Calculated properties

UCsTe2 (space group P6_3/mmc) by r2SCAN+rVV10 -> m*_DOS (electrons) 1.3 m_e, 300 K effective density of conduction-band states N_C 3.8e+19 cm⁻³, separation between the lowest conduction band and the next one of the same spin 0.15 eV, hole effective mass m_p* 2.2 m_e, hole DOS effective mass 5.3 m_e, effective density of states in the valence band at 300 K 3.1e+20 cm⁻³